We ran SG4 on HgGaSbTe [R3m] and found that its calculated band gap is 0.00 eV.

We ran HSE06 on C12H9Br2IN2Zn [P-1] and found that its calculated band gap is 2.61 eV.

We ran HSE06 on CdZnO2 [Pmn2_1] and found that its calculated band gap is 1.61 eV.

When Sc3Ti5N8 [R-3m] is calculated with r2SCAN, the calculated band gap is 0.00 eV.

When Zn2Si2P3Sb [C2] is calculated with HSE06, the calculated band gap is 1.58 eV.

When Mg2Mn(CN2)3 [P-3m1] is calculated with HSE06, the calculated band gap is 4.13 eV.

When K2Be2PAs [P-6m2] is calculated with PBEsol, the calculated band gap is 0.80 eV.

We ran PBEsol on Te [P3_121] (strained +1.5% in shear between [0001] and [1-100]) (remark: doubtful: it relaxed to a cell whose proportions differ from the given one's by over 8%) and found that its calculated band gap is 0.00 eV. Measurements on unstrained Te (hexagonal, P3121) find a band gap of 0.33 eV.

When PtCu6Au5 [Immm] is calculated with r2SCAN, the calculated band gap is 0.00 eV.

When AlNb4 [I4/m] is calculated with r2SCAN, the calculated band gap is 0.00 eV.

When Ba2Zn2ClF7 [P2_1/m] is calculated with r2SCAN, the calculated band gap is 5.24 eV.

We ran HSE06 on Ag2HgIBr3 [Cm] and found that its calculated band gap is 1.77 eV.

We ran HSE06 on Li2Cd2O3 [C2/m] and found that its calculated band gap is 1.64 eV.

We ran HSE06 on AgPdAs2O7 [C2] and found that its calculated band gap is 1.38 eV.

We ran MS2 on CdI2-type MgI2 [P-3m1] and found that its calculated band gap is 4.15 eV.

When CsCuO [Cmcm] is calculated with SCAN, the calculated band gap is 1.47 eV.